Calculated properties

compound  space group  method  result
Cs2BaAsI  P4/nmm  DFT-PBE  volume of the unit cell (Z = 2) 534.2 Å³
Cu2PO4  P-1  DFT-r2SCAN  unit cell volume 325.6 Å³; number of formula units Z 4; volume per atom 11.63 Å³
Ti3MoCo2  P4/mmm  DFT-HSE06  conventional cell volume (Z = 1) 82.62 Å³
BiTeF  P3m1  r2SCAN+rVV10  volume of the conventional unit cell 74.37 Å³; number of formula units Z 1
OsTe2  Pa-3  BEEF-vdW  volume of the conventional unit cell (12 atoms) 274.8 Å³
Tl2HgCdInTa3O14  P-1  r2SCAN+rVV10  unit cell volume (Z = 1) 283.8 Å³
ordered PbSe0.2Te0.8  I4/mmm  MACE-MPA-0 (machine-learned potential)  cell volume (20 atoms) 688.2 Å³
Cd3SSe2  P-3m1  DFT-PBE  unit cell volume 136.4 Å³; number of atoms in the cell 6
HgCd4Te5  I-4  DFT-PBEsol  unit cell volume 679.6 Å³; number of formula units Z 2; volume per atom 33.98 Å³
ordered YSc0.5In0.5N2  I-4m2  DFT-PBEsol  unit cell volume (16 atoms) 210.7 Å³; volume per atom 13.17 Å³
Hg3Zn3STe5  P3m1  DFT-PBEsol  volume of the unit cell 356.5 Å³; number of formula units Z 1
LaTaAsO  P4/nmm  DFT-r2SCAN  unit-cell volume 155.6 Å³; number of formula units Z 2